| Compound | Space group | observed | Functional | Bulk modulus B [GPa] |
|---|---|---|---|---|
| Ti₁₁Ba₄O₂₆ | P1 | - | DFT-r2SCAN | 119 |
| Pd₃BiO₆ | Cmmm | - | DFT-r2SCAN | 187 |
| In5Te6 | C2/m | - | r²SCAN+rVV10 | 44 |
| MnAl2 | P4/mmm | - | PET-OMat-S (machine-learned potential) | 95 |
| NiCaSiGe₂ | I4mm | - | MACE-MPA-0 (machine-learned potential) | 79 |
| Pd₃Ti | P6₃/mmc | - | DFT-PBEsol | 206 |
| InScMgS₄ | Imma | - | PET-OMAD-S (machine-learned potential) | 72 |
| CoMn₂B₂ | Cmmm | - | DFT-r2SCAN | 220 |
| CaGeB₂O₆ | R3̄ | - | DFT-r2SCAN | 143 |
| hcp aluminium | P6₃/mmc | Al (Fm-3m): bulk modulus = 70 GPa (approximate) | EAM (force field) | 82 |
| Al₂MgLi₆ | R3̄m | - | DFT-r2SCAN | 30 |
| CaSr₂BN₃ | P4/mmm | - | DFT-r2SCAN | 76 |
| InAuSi₂Te₆ | C2/c | - | r²SCAN+rVV10 | 22 |
| Ca2Rh4InGa3 | P-4m2 | - | DFT-r2SCAN | 109 |
| ScCo4Sn4Ge2 | I-42m | - | DFT-r2SCAN | 126 |
| CrInF₃ | P1̄ | - | r²SCAN+U+rVV10 | 25 |